First-principles data

r²SCAN+rVV10 predicts that tetragonal CuGaTe2 (110) on tetragonal Li2CN2 (101) has a work of separation of 0.30 J/m2, a d_min (film–substrate) of 2.00 angstrom and a dipole-induced potential shift at the interface of 1.04 eV.
r²SCAN+rVV10 gives a film of RuAl (110) on IrO2 (110) (remark: this method failed its lab check) a work of separation of 2.94 J/m2, an interfacial work of adhesion (bounded above by 2γ of the metal) of 2.94 J/m2 and a Young's contact angle of 85 degrees.
r²SCAN+rVV10 gives cubic TaN (100) on tetragonal Zr2Si (001) a work of separation of 3.12 J/m2, a d_min (film–substrate) of 2.26 angstrom and a Φ(TaN) − Φ(Zr2Si) of -0.963 eV.
r²SCAN+rVV10 predicts that rock-salt TbAs (100) on tetragonal Ba3In2O6 (001) (remark: this method failed a lab check: work of separation) has a work of separation of 1.74 J/m2.
r²SCAN+rVV10 gives orthorhombic PbZrO3 (011) on hexagonal MoTe2 (0001) a work of separation of 0.307 J/m2, a d_min (film–substrate) of 2.91 angstrom and a dipole-induced potential shift at the interface of 0.0472 eV.
r²SCAN+rVV10 predicts that P-3m1 Tm2O2S(0001) on F-43m GaP(111)B has a work of separation of 1.16 J/m2, a d_min (film–substrate) of 1.81 angstrom and a dipole-induced potential shift at the interface of -0.19 eV.
r²SCAN+rVV10 predicts that B2 PrMg (111) on hexagonal Ru (0001) has a work of separation of 3.09 J/m2, a d_min (film–substrate) of 2.50 angstrom and a Φ(PrMg) − Φ(Ru) of -2.72 eV.
r²SCAN+rVV10 predicts that hexagonal Pm (0001) on hexagonal AlN (0001)A, lattice match 2 (remark: this method failed a lab check: work of separation) has a work of separation of 3.20 J/m2.
r²SCAN+rVV10 predicts that P-4m2 HgCdTe2(001) [zincblende (100)] on I4/mmm Ca4P2O(001) has a work of separation of 0.80 J/m2, a d_min (film–substrate) of 2.54 angstrom and a dipole-induced potential shift at the interface of 1.52 eV.
r²SCAN+rVV10 predicts that cubic HfO2 (110) on orthorhombic Rh2O3 (001) has a work of separation of 2.51 J/m2, a d_min (film–substrate) of 2.00 angstrom and a dipole-induced potential shift at the interface of -1.61 eV.
r²SCAN+rVV10 gives cubic GaP (110) on half-Heusler ZrCoBi (110) a work of separation of 1.63 J/m2, a d_min (film–substrate) of 2.24 angstrom and a dipole-induced potential shift at the interface of 0.98 eV.
r²SCAN+rVV10 gives bilayer TaTe4Br (remark: this method failed a lab check: work of separation) a work of separation of 0.308 J/m2.